Calculated properties

Q: What does r2SCAN give for monoclinic Gd2OS2 (P2_1/c)?
A: The u_rms(S) along a at 298 K is 0.087 Å, the rms vibrational amplitude of S in the b direction at 298 K is 0.086 Å and the rms vibrational amplitude of sulfur in the c direction at 298 K is 0.087 Å.

Task: estimate the r2SCAN result for orthorhombic Pd3Nb2Se8 (Pbam).
Answer: u_rms(Se) along a at 298 K 0.099 Å, rms vibrational amplitude of Se in the b direction at 298 K 0.096 Å and rms vibrational amplitude of selenium in the c direction at 298 K 0.095 Å

Q: What does r2SCAN+U give for rhombohedral VGaIn2O6 (R3)?
A: The rms vibrational amplitude of indium in the c direction at 298 K is 0.070 Å, the √⟨u_⊥c²⟩ of In at 298 K is 0.062 Å, the rms vibrational amplitude of gallium in the c direction at 298 K is 0.067 Å, the √⟨u_⊥c²⟩ of Ga at 298 K is 0.062 Å, the rms vibrational amplitude of vanadium in the c direction at 298 K is 0.063 Å and the √⟨u_⊥c²⟩ of V at 298 K is 0.059 Å.

Task: estimate the r2SCAN+rVV10 result for rhombohedral ordered Sr0.375Ca0.625Te (R-3m).
Answer: rms vibrational amplitude of strontium in the c direction at 298 K 0.106 Å, √⟨u_⊥c²⟩ of Sr at 298 K 0.105 Å, rms vibrational amplitude of calcium in the c direction at 298 K 0.111 Å, √⟨u_⊥c²⟩ of Ca at 298 K 0.112 Å, rms vibrational amplitude of tellurium in the c direction at 298 K 0.102 Å and √⟨u_⊥c²⟩ of Te at 298 K 0.102 Å

Task: estimate the r2SCAN+U result for orthorhombic VMg2O3 (Immm).
Answer: u_rms(O) along a at 298 K 0.064 Å, rms vibrational amplitude of O in the b direction at 298 K 0.065 Å and rms vibrational amplitude of oxygen in the c direction at 298 K 0.063 Å

Task: estimate the r2SCAN result for hexagonal PdLaP (P6_3/mmc).
Answer: rms vibrational amplitude of lanthanum in the c direction at 298 K 0.079 Å, √⟨u_⊥c²⟩ of La at 298 K 0.083 Å, rms vibrational amplitude of palladium in the c direction at 298 K 0.099 Å, √⟨u_⊥c²⟩ of Pd at 298 K 0.084 Å, rms vibrational amplitude of phosphorus in the c direction at 298 K 0.113 Å and √⟨u_⊥c²⟩ of P at 298 K 0.077 Å

Q: What does r2SCAN+rVV10 give for monoclinic MnGeS3 (P2_1/c)?
A: The u_rms(Mn) along a at 298 K is 0.138 Å, the rms vibrational amplitude of Mn in the b direction at 298 K is 0.148 Å, the rms vibrational amplitude of manganese in the c direction at 298 K is 0.106 Å, the u_rms(Ge) along a at 298 K is 0.122 Å, the rms vibrational amplitude of Ge in the b direction at 298 K is 0.133 Å and the rms vibrational amplitude of germanium in the c direction at 298 K is 0.093 Å.

Task: estimate the r2SCAN result for SrCa3Si2 (Pmc21).
Answer: u_rms(Sr) along a at 298 K 0.119 Å, rms vibrational amplitude of Sr in the b direction at 298 K 0.116 Å, rms vibrational amplitude of strontium in the c direction at 298 K 0.106 Å, u_rms(Ca) along a at 298 K 0.118 Å, rms vibrational amplitude of Ca in the b direction at 298 K 0.111 Å and rms vibrational amplitude of calcium in the c direction at 298 K 0.122 Å

Q: What does r2SCAN give for monoclinic Mg2Te3O8 (C2/c)?
A: The u_rms(O) along a at 298 K is 0.100 Å, the rms vibrational amplitude of O in the b direction at 298 K is 0.101 Å and the rms vibrational amplitude of oxygen in the c direction at 298 K is 0.092 Å.

Task: estimate the r2SCAN result for monoclinic ErCsP2O7 (P2_1/c).
Answer: u_rms(P) along a at 298 K 0.087 Å, rms vibrational amplitude of P in the b direction at 298 K 0.085 Å, rms vibrational amplitude of phosphorus in the c direction at 298 K 0.082 Å, u_rms(O) along a at 298 K 0.118 Å, rms vibrational amplitude of O in the b direction at 298 K 0.117 Å and rms vibrational amplitude of oxygen in the c direction at 298 K 0.121 Å

Q: What does r2SCAN+U give for BaV3O8 (P21/m)?
A: The u_rms(O) along a at 298 K is 0.120 Å, the rms vibrational amplitude of O in the b direction at 298 K is 0.124 Å and the rms vibrational amplitude of oxygen in the c direction at 298 K is 0.127 Å.

Q: What does r2SCAN give for monoclinic ScAsO3 (C2/c)?
A: The u_rms(O) along a at 298 K is 0.088 Å, the rms vibrational amplitude of O in the b direction at 298 K is 0.091 Å and the rms vibrational amplitude of oxygen in the c direction at 298 K is 0.085 Å.

Q: What does r2SCAN+rVV10 give for Al2Te5 (I4/m)?
A: The rms vibrational amplitude of aluminum in the c direction at 298 K is 0.097 Å, the √⟨u_⊥c²⟩ of Al at 298 K is 0.121 Å, the rms vibrational amplitude of tellurium in the c direction at 298 K is 0.107 Å and the √⟨u_⊥c²⟩ of Te at 298 K is 0.115 Å.

Q: What does r2SCAN give for orthorhombic CuFe2Ge2 (Pmma)?
A: The u_rms(Ge) along a at 298 K is 0.081 Å, the rms vibrational amplitude of Ge in the b direction at 298 K is 0.081 Å and the rms vibrational amplitude of germanium in the c direction at 298 K is 0.075 Å.

Q: What does r2SCAN+U give for monoclinic MoWSr2O6 (P2_1/c)?
A: The u_rms(Sr) along a at 298 K is 0.082 Å, the rms vibrational amplitude of Sr in the b direction at 298 K is 0.086 Å, the rms vibrational amplitude of strontium in the c direction at 298 K is 0.084 Å, the u_rms(W) along a at 298 K is 0.052 Å, the rms vibrational amplitude of W in the b direction at 298 K is 0.052 Å and the rms vibrational amplitude of tungsten in the c direction at 298 K is 0.052 Å.

Task: estimate the r2SCAN result for Ag2Mg3F8 (C2/m).
Answer: u_rms(Ag) along a at 298 K 0.112 Å, rms vibrational amplitude of Ag in the b direction at 298 K 0.138 Å, rms vibrational amplitude of silver in the c direction at 298 K 0.136 Å, u_rms(Mg) along a at 298 K 0.116 Å, rms vibrational amplitude of Mg in the b direction at 298 K 0.097 Å and rms vibrational amplitude of magnesium in the c direction at 298 K 0.096 Å

Q: What does r2SCAN give for Zn3(AsO4)2 (P21/c)?
A: The u_rms(O) along a at 298 K is 0.094 Å, the rms vibrational amplitude of O in the b direction at 298 K is 0.099 Å and the rms vibrational amplitude of oxygen in the c direction at 298 K is 0.117 Å.

Task: estimate the r2SCAN+rVV10 result for K3MoO(SH)S3 (Pmn21).
Answer: u_rms(S) along a at 298 K 0.141 Å, rms vibrational amplitude of S in the b direction at 298 K 0.146 Å and rms vibrational amplitude of sulfur in the c direction at 298 K 0.162 Å

Q: What does r2SCAN+U give for orthorhombic Mn2Na4O5 (Fddd)?
A: The u_rms(Na) along a at 298 K is 0.096 Å, the rms vibrational amplitude of Na in the b direction at 298 K is 0.098 Å, the rms vibrational amplitude of sodium in the c direction at 298 K is 0.091 Å, the u_rms(Mn) along a at 298 K is 0.062 Å, the rms vibrational amplitude of Mn in the b direction at 298 K is 0.069 Å and the rms vibrational amplitude of manganese in the c direction at 298 K is 0.063 Å.

Task: estimate the r2SCAN result for marcasite-type NaO2.
Answer: u_rms(Na) along a at 298 K 0.145 Å, rms vibrational amplitude of Na in the b direction at 298 K 0.150 Å, rms vibrational amplitude of sodium in the c direction at 298 K 0.147 Å, u_rms(O) along a at 298 K 0.134 Å, rms vibrational amplitude of O in the b direction at 298 K 0.152 Å and rms vibrational amplitude of oxygen in the c direction at 298 K 0.173 Å

Task: estimate the r2SCAN result for RhAsS (Pca21).
Answer: u_rms(S) along a at 298 K 0.060 Å, rms vibrational amplitude of S in the b direction at 298 K 0.060 Å and rms vibrational amplitude of sulfur in the c direction at 298 K 0.061 Å

Task: estimate the r2SCAN+U result for tetragonal Fe3YSr2O8 (P4/mmm).
Answer: rms vibrational amplitude of oxygen in the c direction at 298 K 0.097 Å and √⟨u_⊥c²⟩ of O at 298 K 0.085 Å

Task: estimate the r2SCAN result for Zn2SiO4-IV.
Answer: u_rms(O) along a at 298 K 0.088 Å, rms vibrational amplitude of O in the b direction at 298 K 0.088 Å and rms vibrational amplitude of oxygen in the c direction at 298 K 0.089 Å

Task: estimate the r2SCAN result for orthorhombic CrGaS3 (Pnma).
Answer: u_rms(S) along a at 298 K 0.098 Å, rms vibrational amplitude of S in the b direction at 298 K 0.087 Å and rms vibrational amplitude of sulfur in the c direction at 298 K 0.095 Å